ZnRh₂Y (Fm3̄m, #225) by r²SCAN -> energy above hull (E_hull) 39 meV atom⁻¹, cohesive energy 4.77 eV atom⁻¹, density of states at the Fermi level 0.51 per eV per atom, unenhanced Sommerfeld coefficient γ 4.84 mJ/(mol K²), mass density 9.10 g cm⁻³